Formula	Space group	Functional	Result
iron vanadium bromide (Fe2VBr8)	C2/m	HSE06	max abs(m) in Fe atomic spheres 3.86 μB; max abs(m) in V atomic spheres 2.43 μB; max abs(m) in Br atomic spheres 0.17 μB
thallium yttrium titanium sulfide (Tl2Y2TiS6)	C2/m	r2SCAN+rVV10	⟨q_Bader⟩(Tl) 0.65 e; ⟨q_Bader⟩(Y) 2.00 e; ⟨q_Bader⟩(Ti) 1.91 e; ⟨q_Bader⟩(S) -1.20 e